{"compound": "Cs2(OH)F", "space_group": "P21/m", "method": "DFT (r2SCAN)", "calculated E_gap [eV]": 4.48}